Formula	Space group	System	Functional	Remark	Result
BaPd2SnSe4	I-42m	-	r2SCAN+rVV10	-	reflectance at 450 nm 27 %; reflectance at 550 nm 34 %; reflectance at 633 nm 31 %; reflectance at 650 nm 31 %
C6H15N3O7	P2_1, #4	-	r2SCAN+rVV10	-	first-neighbor distance r(H–N) 1.02 Å; first-neighbor distance r(C–H) 1.09 Å; first-neighbor distance r(H–O) 1.09 Å; first-neighbor distance r(C–O) 1.23 Å; first-neighbor distance r(O–N) 1.24 Å
Zr3NiO	Cmcm, #63	(010)-plane biaxial strain: +0.75%	PET-OMAD-S (machine-learned potential)	-	atomic volume 15.7 Å^3/atom
K2NiF4-type Ba2ZrO4	-	-	vdW-DF2	doubtful	hole effective mass (harmonic mean over directions) 1.796 m0
RuZn3	I4/mmm, #139	-	r²SCAN	-	plasma energy 4.84 eV; Fermi velocity v_F (rms) 5.52 ×10⁵ m/s; ρ_0λ product 12.2 ×10⁻¹⁶ Ω m²; lowest free-carrier plasma energy 4.39 eV; largest intraband plasma frequency 5.64 eV; resistivity scaling figure of merit ρλ for the best axis 9.01 ×10⁻¹⁶ Ω m²
C7H6AgF3N2O2	P-1, #2	-	r2SCAN+rVV10	-	electron effective mass m* 4.90 m0
Tl3Y3PaS8	R-3m, #166	-	HSE06	-	calculated E_g^dir 1.95 eV
TlRa2BiO6	I4/m, #87	-	r²SCAN	-	m_e* (DOS) 1.2 m0; CB effective density of states at 300 K 3.1e+19 per cm³; hole mass 0.92 m0; hole DOS mass m_dh 5.3 m0; effective density of states in the valence band at 300 K 3e+20 per cm³; energy separation ΔE to the next valence band 0.03 eV
La2Zn2Al3	C2/m, #12	-	r²SCAN	-	La 5d PDOS at E_F (states/eV/La atom) 0.71; La 4f PDOS at E_F (states/eV/La atom) 0.083; Zn 3d PDOS at E_F (states/eV/Zn atom) 0.010; Al 3p PDOS at E_F (states/eV/Al atom) 0.28
Ba6HfO8	Fm-3m	-	r²SCAN	-	B/G ratio 1.93; v_l 4.75 km s⁻¹; transverse elastic wave velocity v_t 2.63 km s⁻¹; average elastic wave velocity v_m 2.93 km s⁻¹; characteristic Debye temperature Θ 318 K; κ_min 0.74 W/(m·K)
SrAgBi	I41md	at 1 GPa	rVV10	-	average DOS within approximately ±0.2 eV of the Fermi level 0.335 states/eV per atom
Fe4Al3	I4/mmm, #139	(001)-oriented surface	r²SCAN	-	r2SCAN E_ads(N2, molecular) -0.72 eV